DFT results

## Ba4Bi2O (P21/m)
r2SCAN with spin–orbit coupling results
remark: The undoped crystal's own electrons and holes change the coefficient by 10 μV/K or more up to 10¹⁸ per cm³ at 600 K and up to 10¹⁹ at 900 K, and the second set's often at heavier doping and lower temperature too. Those values hang on the gap, and on giving electrons and holes the same relaxation time. r2SCAN usually makes a gap too narrow. HSE06 gives these bands a gap of 0.61 eV
undoped σ/τ along the least conducting axis at 300 K: 4.6e-06 ×10¹⁸ per Ω m s
undoped σ/τ along the least conducting axis at 600 K: 0.0055 ×10¹⁸ per Ω m s
undoped σ/τ along the least conducting axis at 900 K: 0.071 ×10¹⁸ per Ω m s